- BaPd₃O₄ (barium palladium oxide) in Pm3̄n: r²SCAN absorptance averaged over the solar spectrum in the opaque limit 59 %, daylight transmittance of a 10 nm film 46 %, mean imaginary part of the interband dielectric function from 800 to 2500 nm 15